At the r²SCAN+rVV10 level, TiGe2TeF6 (P1) shows a cell volume V (Z = 1) of 182.6 Å³. At the DFT (r2SCAN) level, B$_2$Ba$_3$Rh$_7$ (R$\bar{3}$m) shows a cell volume V (hexagonal axes) of 628.9 Å³ and a number of formula units Z of 3. At the DFT (r2SCAN) level, KNbO3 (Amm2) shows a cell volume V (Z = 2) of 130.1 Å³. At the DFT-PBE level, Fe$_{10}$Mo$_2$Y (Immm) shows a cell volume V (26 atoms) of 344.5 Å³ and a volume per atom of 13.25 Å³. According to DFT (r2SCAN), MgO$_{12}$Re$_2$Sr$_4$ (R$\bar{3}$m) has a cell volume V (hexagonal axes, Z = 3) of 710.8 Å³ and a volume per atom of 12.47 Å³. According to DFT (r2SCAN), MgNbZn$_2$ (Fm$\bar{3}$m) has a cell volume V (16 atoms) of 258.8 Å³. According to DFT (LDA), dhcp La (P6$_3$/mmc) has a cell volume V of 128.8 Å³ and a number of atoms in the cell of 4. At the vdW-DF3-opt1 level, InLaO$_3$ (P6$_3$/mmc) shows a cell volume V of 156.1 Å³, a number of formula units Z of 2 and a volume per atom of 15.61 Å³. At the r²SCAN+U+rVV10 level, AuCr$_2$O$_4$Sb (P3) shows a cell volume V of 968.4 Å³, a number of atoms in the cell of 72 and a volume per atom of 13.45 Å³. According to PET-OMat-S (machine-learned potential), Cd2OSe (Cmc21) has a cell volume V (Z = 4) of 340.7 Å³. According to r²SCAN+rVV10, Sb$_5$TiY$_4$ (P$\bar{3}$m1) has a cell volume V (10 atoms) of 281.9 Å³ and a volume per atom of 28.19 Å³. At the PET-OMat-S (machine-learned potential) level, MoTi (Pm$\bar{3}$m) shows a cell volume V (2 atoms) of 31.56 Å³.